DFT results

Q: What does r²SCAN give for barium aluminum borate difluoride (P-62c, #190)?
A: The bulk modulus is 79 GPa.

Q: What does r2SCAN+rVV10 give for K₃GdI₆ (P2₁/c, #14)?
A: The bulk modulus is 13 GPa.

Q: What does rVV10 give for Sn3PbF4Br4 (Cm)?
A: The bulk modulus is 22 GPa.

Task: estimate the r²SCAN result for NaTm(SeO4)2 (P-1).
Answer: bulk modulus 71 GPa

Task: estimate the r²SCAN result for Ga2Al2GeO8 (C2/m).
Answer: bulk modulus 181 GPa

Q: What does r2SCAN+rVV10 give for CaMgTe₂ (R-3m, #166)?
A: The bulk modulus is 46 GPa.

Task: estimate the r²SCAN result for Sc₅ZrN₆ (C2/m, #12).
Answer: bulk modulus 222 GPa

Q: What does r²SCAN give for CoAu₄Zn₅ (P4/mmm, #123)?
A: The bulk modulus is 135 GPa.